[r2SCAN] Ti2Ta5Nb5 (C2/m): ωp = 3.76 eV, rms band velocity at the Fermi level = 2.60 ×10⁵ m/s, λ × ρ0 = 10.3 ×10⁻¹⁶ Ω m², smallest intraband plasma frequency = 3.54 eV, largest intraband plasma frequency = 4.17 eV, ρλ product along the best axis = 9.13 ×10⁻¹⁶ Ω m²
[r2SCAN] TiNi₄Ir (F4̄3m, No. 216): ωp = 2.87 eV, rms band velocity at the Fermi level = 2.21 ×10⁵ m/s, λ × ρ0 = 14.6 ×10⁻¹⁶ Ω m², transport spin polarization Pt = 14 %
[r2SCAN] Sm3Mn4Sn4 (Immm): ωp = 1.77 eV, rms band velocity at the Fermi level = 2.22 ×10⁵ m/s, λ × ρ0 = 38.4 ×10⁻¹⁶ Ω m², smallest intraband plasma frequency = 1.59 eV, largest intraband plasma frequency = 1.86 eV, ρλ product along the best axis = 35.1 ×10⁻¹⁶ Ω m²
[r2SCAN] PdZr₆N₄ (Cmcm, No. 63): ωp = 3.03 eV, rms band velocity at the Fermi level = 3.62 ×10⁵ m/s, λ × ρ0 = 21.5 ×10⁻¹⁶ Ω m², smallest intraband plasma frequency = 2.41 eV, largest intraband plasma frequency = 3.49 eV, ρλ product along the best axis = 16.5 ×10⁻¹⁶ Ω m²
[r2SCAN] VMo₂Si (Ama2, No. 40): ωp = 4.29 eV, rms band velocity at the Fermi level = 4.64 ×10⁵ m/s, λ × ρ0 = 12.6 ×10⁻¹⁶ Ω m², smallest intraband plasma frequency = 4.11 eV, largest intraband plasma frequency = 4.59 eV, ρλ product along the best axis = 11.1 ×10⁻¹⁶ Ω m²
[r2SCAN] CrNi₂Rh₅ (I4/mmm, No. 139): ωp = 5.80 eV, rms band velocity at the Fermi level = 4.13 ×10⁵ m/s, λ × ρ0 = 6.48 ×10⁻¹⁶ Ω m², smallest intraband plasma frequency = 5.38 eV, largest intraband plasma frequency = 6.00 eV, ρλ product along the best axis = 6.04 ×10⁻¹⁶ Ω m²
[r²SCAN+rVV10] CrGeTe₆ (C2/m, No. 12): ωp = 1.98 eV, rms band velocity at the Fermi level = 3.68 ×10⁵ m/s, λ × ρ0 = 51.8 ×10⁻¹⁶ Ω m², smallest intraband plasma frequency = 1.00 eV, largest intraband plasma frequency = 2.94 eV, ρλ product along the best axis = 25.5 ×10⁻¹⁶ Ω m²
[r2SCAN] La₂ReOs₂B₅ (C2, No. 5): ωp = 2.21 eV, rms band velocity at the Fermi level = 3.79 ×10⁵ m/s, λ × ρ0 = 39.3 ×10⁻¹⁶ Ω m², smallest intraband plasma frequency = 1.65 eV, largest intraband plasma frequency = 2.64 eV, ρλ product along the best axis = 27.5 ×10⁻¹⁶ Ω m²